Simulation summary

KLuTe₂ in R3̄m | r2SCAN+rVV10, harmonic | top of the phonon spectrum by r2SCAN 175 cm⁻¹ | most imaginary phonon (negative, or 0 if there is none) by r2SCAN 0 cm⁻¹ | frequency of the lowest optical phonon at the zone's centre by r2SCAN with dispersion forces (negative if imaginary) 92 cm⁻¹ | harmonic heat capacity at 298 K by r2SCAN 97.6 J/(mol K) | mean frequency of K's vibrations by r2SCAN 116 cm⁻¹ | root-mean-square displacement of K along one axis at 298 K by r2SCAN with dispersion forces 0.137 Å